DFT results

formula  symmetry  method  n (λ = 589 nm, E at 35° to c)  n(589 nm) at 55° from the a axis  index of refraction along b at a wavelength of 589 nm
SrSn5Te6  No. 12  r²SCAN+rVV10 shifted to the HSE06 gap  3.84  5.21  5.45